{"compound": "CaCuV4O12", "space_group": "P-1", "method": "PBE", "cell volume V (18 atoms) [Å³]": 251.0}